Simulation summary

[MACE-MPA-0 (machine-learned potential)] Cd3Al2Se6 [R3]: unit-cell volume (hexagonal axes) = 951.7 Å³, number of formula units Z = 3
[r²SCAN] K2TeBr4 [P4/mmm]: unit-cell volume = 259.5 Å³, number of atoms in the cell = 7, volume per atom = 37.07 Å³
[r²SCAN] CaRuF5 [P21/c]: unit-cell volume (28 atoms) = 406.3 Å³
[r²SCAN] Tl2USi4O12 [C2/c]: unit-cell volume = 1218 Å³, number of atoms in the cell = 76
[PBE] niobium iron antimonide half-Heusler: unit-cell volume (Z = 4) = 210.9 Å³, volume per atom = 17.58 Å³
[PBEsol] La2Ir2ZnPd [C2/m]: unit-cell volume = 224.0 Å³, number of atoms in the cell = 12
[r²SCAN] Sc7ThN8 [P4/mmm]: unit-cell volume = 197.0 Å³, number of formula units Z = 1
[PBEsol] Ta3VPd4 [I4mm]: unit-cell volume = 249.5 Å³, number of atoms in the cell = 16
[MS-B86bl] diyttrium carbide electride: unit-cell volume (hexagonal axes, 9 atoms) = 210.4 Å³, volume per atom = 23.38 Å³
[TM] Ti2NbIn [Cmmm]: unit-cell volume (Z = 2) = 144.1 Å³
[MACE-MPA-0 (machine-learned potential)] ScAlGa2O6 [R3]: unit-cell volume (hexagonal axes, Z = 3) = 304.4 Å³
[LDA] ZnSc2O4 [Fd-3m]: unit-cell volume (Z = 8) = 640.8 Å³
[SevenNet-l3i5 (machine-learned potential)] SrPtAuIn [R3m]: unit-cell volume (hexagonal axes, Z = 3) = 300.4 Å³, volume per atom = 25.04 Å³
[PET-OMat-S (machine-learned potential)] CrIr2Ge [Fm-3m]: unit-cell volume = 230.5 Å³, number of atoms in the cell = 16
[PBE] ordered YTa0.5Nb0.5O4 [P-1]: unit-cell volume (12 atoms) = 160.5 Å³
[PBEsol] Ba2SrZn [P4mm]: unit-cell volume = 170.3 Å³, number of atoms in the cell = 4